Calculated properties

We ran r²SCAN on Ca$_5$Ge$_3$ (#140) and found that its volume of the unit cell (32 atoms) is 876.2 Å³.

We ran r²SCAN+U on K$_3$Ag$_2$CrF$_9$ (#164) and found that its volume of the unit cell (15 atoms) is 234.9 Å³.